Computed values

| Compound | Symmetry | System | Functional | Surface energy γ [J m-2] |
|---|---|---|---|---|
| orthorhombic SrBa3 | Cmcm | (001)-oriented surface, 3.4 Å thick | PET-OMAD-S (machine-learned potential) | 0.3 |
| triclinic Ag16Ge7RuO24 | P1 | (120)-oriented surface | r²SCAN | 0.7 |